{"compound": "Mo2Ni3Si", "space_group": "No. 194", "method": "r²SCAN", "remark": "the magnetic order is undecided", "total magnetization [μB per formula unit]": 1.49}
{"compound": "FePdP", "space_group": "No. 129", "method": "LDA", "remark": "other calculations of this phase find no net moment", "total magnetization [μB per formula unit]": 0.60}
{"compound": "Mn5In2Al", "space_group": "I4/mmm", "method": "v2-sregTM", "remark": "another spin order may be lower", "total magnetization [μB per formula unit]": 10.24}
{"compound": "ZrV", "space_group": "No. 221", "method": "r²SCAN", "remark": "other calculations of this phase find no net moment", "total magnetization [μB per formula unit]": 2.81}
{"compound": "ErPtP", "space_group": "No. 216", "method": "SOGGA11", "remark": "another spin order may be lower", "total magnetization [μB per formula unit]": 2.83}
{"compound": "LiHoMgWN4", "space_group": "No. 14", "method": "r²SCAN", "remark": "4f moments left out", "total magnetization [μB per formula unit]": 0.00}
{"compound": "Y10Ge3Bi3", "space_group": "P-62m", "method": "r²SCAN", "remark": "the magnetic order is undecided", "total magnetization [μB per formula unit]": 0.00}
{"compound": "Cu2Ga2SeS3", "space_group": "No. 5", "method": "r²SCAN+rVV10", "total magnetization [μB per formula unit]": 0.00}